Computed values

[r²SCAN+rVV10] CeGdSbI2 in P3m1: energy above hull = 2 meV/atom, cohesive energy = 4.37 eV/atom, states at Fermi level = 0.45 per eV per atom, unenhanced Sommerfeld coefficient = 5.35 mJ/(mol K²), density = 6.08 g/cm³, formation energy with spin-orbit coupling = -1.493 eV/atom
[r²SCAN+rVV10] ZnIn6Sb2 in P-62m: energy above hull = 124 meV/atom, cohesive energy = 2.54 eV/atom, states at Fermi level = 0.47 per eV per atom, unenhanced Sommerfeld coefficient = 10.08 mJ/(mol K²), density = 7.07 g/cm³, formation energy with spin-orbit coupling = 0.034 eV/atom
[r2SCAN meta-GGA] VMo₄Cr in P4/mmm, no. 123: energy above hull = 86 meV/atom, cohesive energy = 5.10 eV/atom, states at Fermi level = 0.56 per eV per atom, unenhanced Sommerfeld coefficient = 7.86 mJ/(mol K²), density = 9.27 g/cm³
[r2SCAN meta-GGA] SnSbF6 in Fm-3m: energy above hull = 205 meV/atom, cohesive energy = 3.72 eV/atom, states at Fermi level = 0.23 per eV per atom, unenhanced Sommerfeld coefficient = 4.32 mJ/(mol K²), density = 3.62 g/cm³, formation energy with spin-orbit coupling = -2.327 eV/atom
[r²SCAN+rVV10] Sr₃RhBi₃ in C2/m, no. 12: energy above hull = 84 meV/atom, cohesive energy = 3.56 eV/atom, states at Fermi level = 0.50 per eV per atom, unenhanced Sommerfeld coefficient = 8.26 mJ/(mol K²), density = 7.37 g/cm³, formation energy with spin-orbit coupling = -0.785 eV/atom
[r2SCAN meta-GGA] Mg14ZnAl in Amm2: energy above hull = 32 meV/atom, cohesive energy = 1.80 eV/atom, states at Fermi level = 0.38 per eV per atom, unenhanced Sommerfeld coefficient = 14.2 mJ/(mol K²), density = 2.09 g/cm³
[r2SCAN meta-GGA] Zr₂Pt₂Ge in P4/mbm, no. 127: energy above hull = 245 meV/atom, cohesive energy = 6.23 eV/atom, states at Fermi level = 0.40 per eV per atom, unenhanced Sommerfeld coefficient = 4.70 mJ/(mol K²), density = 11.42 g/cm³, formation energy with spin-orbit coupling = -0.898 eV/atom
[r²SCAN+rVV10] Sr₃LaSe₄ in Cmmm, no. 65: energy above hull = 38 meV/atom, cohesive energy = 4.93 eV/atom, states at Fermi level = 0.27 per eV per atom, unenhanced Sommerfeld coefficient = 5.20 mJ/(mol K²), density = 5.04 g/cm³
[r2SCAN meta-GGA] PaRuIn in C2/m, no. 12: energy above hull = 0.0 meV/atom, cohesive energy = 5.55 eV/atom, states at Fermi level = 0.60 per eV per atom, unenhanced Sommerfeld coefficient = 4.26 mJ/(mol K²), density = 11.21 g/cm³, formation energy with spin-orbit coupling = -0.532 eV/atom
[r2SCAN meta-GGA] V₄C in I4₁/amd, no. 141: energy above hull = 95 meV/atom, cohesive energy = 5.51 eV/atom, states at Fermi level = 0.51 per eV per atom, unenhanced Sommerfeld coefficient = 6.05 mJ/(mol K²), density = 6.08 g/cm³
[r2SCAN meta-GGA] La₂Rh₄Sn₃Sb in P-4m2, no. 115: energy above hull = 22 meV/atom, cohesive energy = 5.03 eV/atom, states at Fermi level = 0.55 per eV per atom, unenhanced Sommerfeld coefficient = 12.9 mJ/(mol K²), density = 8.87 g/cm³, formation energy with spin-orbit coupling = -0.837 eV/atom
[r2SCAN meta-GGA] AgScTe2O8 in Cmmm: energy above hull = 97 meV/atom, cohesive energy = 4.27 eV/atom, states at Fermi level = 0.04 per eV per atom, unenhanced Sommerfeld coefficient = 1.1 mJ/(mol K²), density = 5.89 g/cm³, formation energy with spin-orbit coupling = -1.411 eV/atom